compound & method & interface energy per unit area [J/m²] \\
\hline
ScNiSi on 4H-SiC(000-1) & r2SCAN & 1.73 \\
interface between NiSi$_2$ and AlP(110) & r2SCAN & 1.12 \\